r2SCAN+rVV10 predicts that non-crystalline Hf0.49Si0.26La0.25O1.88 (remark: a learned potential made the glass) has a lattice vibrational entropy at 300 K of 2.41 k_B per atom and a zero point energy E_ZP of 73.3 meV per atom.
r2SCAN meta-GGA gives Al2Pt3Zr (P63/mmc) a formation energy relative to the convex hull of 18 meV per atom, an E_coh of 6.16 eV per atom, a N(E_F) of 0.35 per eV per atom, a band-structure Sommerfeld coefficient γ_band of 4.92 mJ/(mol K²), a density of 12.52 g/cm^3 and an E_form (SOC) of -1.158 eV per atom.
r2SCAN meta-GGA predicts that PdTa (P4/mmm) has a third-law entropy at 298.15 K of 75.10 J/(mol K).
r2SCAN meta-GGA gives tetragonal MgH2 an isochoric molar heat capacity at 50 K of 3.3 J/(mol K), an isochoric molar heat capacity at 100 K of 12.0 J/(mol K), an isochoric molar heat capacity at 200 K of 24.3 J/(mol K), an isochoric molar heat capacity at 298 K of 34.2 J/(mol K), an isochoric molar heat capacity at 600 K of 55.2 J/(mol K) and an isochoric molar heat capacity at 1000 K of 66.0 J/(mol K). When MgH2 (P42/mnm) is measured, the heat capacity is 8.443 cal/(mol K) (298 K).